{"formula": "Ti6InSn", "sg": "Pm-3", "xc": "PBEsol", "formation enthalpy [eV atom⁻¹]": -0.26}
{"formula": "HfNb2RuN4", "sg": "P3m1", "xc": "PBEsol", "formation enthalpy [eV atom⁻¹]": -0.84}
{"formula": "Cs2RbYBr6", "sg": "Fm-3m", "xc": "r2SCAN+rVV10", "formation enthalpy [eV atom⁻¹]": -2.09}
{"formula": "Cs4MnSbCl12", "sg": "P4/mmm", "xc": "r2SCAN+U+rVV10", "formation enthalpy [eV atom⁻¹]": -1.68}
{"formula": "CdAl4As4S", "sg": "R3m", "xc": "LDA", "remark": "doubtful: it includes the strain energy of another functional's geometry", "formation enthalpy [eV atom⁻¹]": -0.55}
{"formula": "La2Ru", "sg": "Pnma", "xc": "r²SCAN", "formation enthalpy [eV atom⁻¹]": -0.32}
{"formula": "Cs3Bi2I6Cl3", "sg": "P-3m1", "xc": "r2SCANh", "formation enthalpy [eV atom⁻¹]": -1.32}
{"formula": "LiV2F6", "sg": "P4_2/mnm", "xc": "r2SCAN+U", "formation enthalpy [eV atom⁻¹]": -3.16}
{"formula": "LaAuGaAl2", "sg": "Imm2", "xc": "r2SCAN+SOC", "formation enthalpy [eV atom⁻¹]": -0.73}
{"formula": "RhCuAl2", "sg": "P6_3mc", "xc": "MACE-MPA-0 (machine-learned potential)", "formation enthalpy [eV atom⁻¹]": -0.58}
{"formula": "V2OF5", "sg": "P1", "xc": "r2SCAN+U", "formation enthalpy [eV atom⁻¹]": -3.04}
{"formula": "Fe9Al", "sg": "P4/nmm", "xc": "r²SCAN", "formation enthalpy [eV atom⁻¹]": -0.03}
{"formula": "Ca3NiAg", "sg": "P2_1/m", "xc": "r²SCAN", "formation enthalpy [eV atom⁻¹]": -0.16}
{"formula": "CaPdAs2", "sg": "Cmcm", "xc": "r²SCAN", "formation enthalpy [eV atom⁻¹]": -0.80}
{"formula": "LaCrB4", "sg": "Pbam", "xc": "r²SCAN", "formation enthalpy [eV atom⁻¹]": -0.49}
{"formula": "Sr2PdAu3Sb4", "sg": "P-4m2", "xc": "r2SCAN+rVV10", "formation enthalpy [eV atom⁻¹]": -0.62}
{"formula": "CdSn2As2", "sg": "R-3m", "xc": "r²SCAN", "formation enthalpy [eV atom⁻¹]": -0.08}
{"formula": "TiNbAuZn", "sg": "Pmmm", "xc": "r²SCAN", "formation enthalpy [eV atom⁻¹]": -0.25}
{"formula": "TiV6Fe2", "sg": "C2/m", "xc": "r²SCAN", "formation enthalpy [eV atom⁻¹]": -0.06}
{"formula": "Li5SbS4Cl2", "sg": "Amm2", "xc": "r²SCAN", "formation enthalpy [eV atom⁻¹]": -1.33}
{"formula": "CaMgSe2", "sg": "Cmcm", "xc": "r2SCAN+rVV10", "formation enthalpy [eV atom⁻¹]": -1.81}
{"formula": "Ca2MgPt3Al4", "sg": "P-4m2", "xc": "r²SCAN", "formation enthalpy [eV atom⁻¹]": -0.88}
{"formula": "YScCO", "sg": "P6_3mc", "xc": "WC", "formation enthalpy [eV atom⁻¹]": -1.88}
{"formula": "Hg0.633V0.367Se", "sg": "F-43m", "case": "random solid solution", "xc": "r2SCAN+rVV10", "formation enthalpy [eV atom⁻¹]": -0.36}